Simulation summary

Calculations on Al$_{2}$HfO$_{4}$Cl$_{2}$ in I4/mmm, tetragonal with r2SCAN meta-GGA yield a magnetic moment per formula unit of 0.00 μB. Calculations on WVSe$_{2}$Te$_{2}$ in P-6m2, hexagonal with DFT-LDA (remark: another spin order may be lower) yield a magnetic moment per formula unit of 0.66 μB. With rev-vdW-DF2, we obtain for 1T-zirconium disulphide a magnetic moment of 0.00 μB per formula unit. Calculations on Hg$_{2}$MnBr$_{6}$ (mercury manganese bromide) in P-31m, trigonal with r2SCAN+rVV10 yield a magnetic moment per formula unit of 0.00 μB. With HSE06 hybrid DFT, we obtain for SrFeRuO$_{6}$ (strontium iron ruthenium oxide) in P-31m, trigonal (remark: doubtful: the run may have ended in a false, metastable or unconverged electronic or spin state; another spin order may be lower) a total magnetic moment of 3.01 μB per formula unit. With r2SCAN meta-GGA, we obtain for Na6LiSe3F in P63mc a magnetic moment of 0.00 μB/formula unit. Calculations on NdBi$_{2}$TiNbO$_{9}$ in P2$_{1}$, monoclinic with r2SCAN meta-GGA (remark: 4f moments left out) yield a total spin moment of 0.00 μB per formula unit. With r2SCAN meta-GGA, we obtain for Fe10GaB3 in Fm-3m a net moment of 23.55 μB/formula unit. With HSE06 hybrid DFT, we obtain for La2ZrO5 in Pnma a net moment per formula unit of 0.00 μB. Calculations on NaCoZr2F11 in C2/m with GGA-PBE (remark: other calculations of this phase find no net moment) yield a magnetic moment of 3.0 μB/formula unit. Calculations on LiCo$_{3}$Ga$_{4}$ intermetallic in Im-3m, cubic with r2SCAN+rVV10 (remark: the magnetic order is undecided) yield a net moment per formula unit of 0.00 μB. With r2SCAN meta-GGA, we obtain for RhIrB2 in Pmma a total magnetic moment of 0.00 μB per formula unit. With r2SCAN+U, we obtain for YFeTeO$_{6}$ in P-31c, trigonal a net magnetic moment of 0.00 μB per formula unit. Calculations on Fe$_{3}$CoMnNi intermetallic in P4mm, tetragonal with PBEsol+SOC (remark: another spin order may be lower) yield a total magnetic moment per formula unit of 10.71 μB. Calculations on tetragonal Ni2ErGe2 in I4/mmm with GGA-PBEsol (remark: other calculations of this phase find no net moment) yield a magnetic moment of 2.58 μB/formula unit. With DFT-LDA, we obtain for SrCuBr4 in I4/mcm a total magnetic moment of 0.00 μB per formula unit. With HSE06 hybrid DFT, we obtain for ScInN2 in Pna21 a total magnetic moment per formula unit of 0.00 μB. Calculations on PbSe$_{3}$ (lead selenide) in P-42$_{1}$m, tetragonal with r2SCAN+rVV10 yield a total magnetic moment of 0.00 μB/formula unit. Calculations on Ba2YCu3O7 in Pmmm with revPBE+D3 yield a M$_{tot}$ per f.u. of 0.00 Bohr magnetons. Calculations on L12 Pt$_{3}$Ni with GGA-PBEsol (remark: doubtful; other calculations of this phase find no net moment) yield a net magnetic moment of 1.24 μB/formula unit. With DFT-LDA, we obtain for Tl$_{2}$MnCl$_{6}$ (thallium manganese chloride) in Fm-3m, cubic (remark: other calculations of this phase find no net moment) a total magnetic moment of 3.00 μB per formula unit. Calculations on Hf2Pt2Sn in P4/mbm with GGA-PBE yield a total magnetic moment of 0.00 μB/formula unit. With r2SCAN+rVV10, we obtain for NiVTe$_{2}$ (nickel vanadium telluride) in Pmna, orthorhombic a magnetic moment of 0.00 μB/formula unit. With r2SCANh, we obtain for NaNbO3 in R-3 a magnetic moment of 0.00 μB per formula unit.